DFT results

* Be2CdZnO4 (P3m1): GAM unit cell volume 87.80 Å³, number of formula units Z 1
* InPaO4 (I41/amd): DFT-r2SCAN unit cell volume 297.8 Å³, number of atoms in the cell 24
* Sn4As3P (Pm-3m): TM unit cell volume (8 atoms) 179.9 Å³
* Li₆MgBr₆Cl₂ (R3m, #160): DFT-r2SCAN unit cell volume (hexagonal axes, Z = 3) 948.1 Å³, volume per atom 21.07 Å³
* GaTiTaO₆ (P4₂nm, #102): DFT-r2SCAN unit cell volume (18 atoms) 192.2 Å³, volume per atom 10.68 Å³
* SnHfMoSe₆ (P3m1, #156): rev-vdW-DF2 unit cell volume 213.0 Å³, number of atoms in the cell 9, volume per atom 23.66 Å³
* Cs₃Ru₂Cl₉ (P6₃/mmc, #194): r2SCAN+rVV10 unit cell volume (Z = 2) 773.6 Å³
* alpha-Zr (P63/mmc): SCAN unit cell volume (2 atoms) 46.60 Å³
* BaRh2Sb (R-3m): DFT-r2SCAN unit cell volume (hexagonal axes) 296.7 Å³, number of atoms in the cell 12
* B2 ScRu (Pm-3m, #221): DFT (LDA) unit cell volume (2 atoms) 30.75 Å³, volume per atom 15.37 Å³
* Hf₃Ti₂W (Cmmm, #65): WC unit cell volume (12 atoms) 225.9 Å³
* CrZn₃Ir₅ (Imm2, #44): SevenNet-0 (machine-learned potential) unit cell volume 252.7 Å³, number of formula units Z 2, volume per atom 14.04 Å³
* CsCl-type LaHg (Pm-3m, #221): vdW-DF-cx unit cell volume (Z = 1) 56.47 Å³
* LaIrAl₆ (P4/mmm, #123): DFT-PBEsol unit cell volume (Z = 1) 153.2 Å³
* EuTl₃ (Pm-3m, #221): DFT-r2SCAN unit cell volume (Z = 1) 114.2 Å³
* BaCaAuGa (R3m, #160): PET-OMAD-S (machine-learned potential) unit cell volume (hexagonal axes, 12 atoms) 395.2 Å³
* MgNi5P2 (Immm): DFT-r2SCAN unit cell volume 193.4 Å³, number of atoms in the cell 16
* cubic LaNiO₃: PET-OMat-S (machine-learned potential) unit cell volume (5 atoms) 57.51 Å³
* Ge₄SnTe₅ (Immm, #71): DFT-HSE06 unit cell volume (20 atoms) 551.7 Å³
* Al₂Se₃ (Pnma, #62): DFT-r2SCAN unit cell volume (20 atoms) 484.8 Å³
* In₃BP₄ (P-4m2, #115): DFT-r2SCAN unit cell volume 173.8 Å³, number of formula units Z 1
* CsCl-type InLa: BEEF-vdW unit cell volume (Z = 1) 63.15 Å³
* K₂TeCl₄Br₂ (I4/mmm, #139): vdW-DF3-opt1 unit cell volume (Z = 2) 526.5 Å³
* Ca2AsN3 (Cmc21): DFT-r2SCAN unit cell volume (Z = 4) 361.4 Å³
* La₃Ga₂Al (P4/mmm, #123): DFT-r2SCAN unit cell volume 162.8 Å³, number of formula units Z 1
* Rb₂Os₂Mo₆O₂₇ (P-1, #2): r2SCAN+U unit cell volume 670.4 Å³, number of formula units Z 1, volume per atom 18.12 Å³
* Y3ZnS2 (Immm): DFT-r2SCAN unit cell volume (12 atoms) 268.6 Å³
* CdZnGaAl2 (I4mm): PBEsol+D3 unit cell volume (Z = 2) 179.1 Å³
* KLa₂NbO₆ (C2/m, #12): DFT-PBEsol unit cell volume (Z = 4) 617.2 Å³
* K2Li3Br5 (C2/m): DFT-PBEsol unit cell volume 528.9 Å³, number of formula units Z 2, volume per atom 26.45 Å³
* BiPO4 (C2): DFT-PBEsol unit cell volume (Z = 2) 158.2 Å³
* Mo3AlC2 (P63/mmc): DFT-HSE06 unit cell volume 146.5 Å³, number of formula units Z 2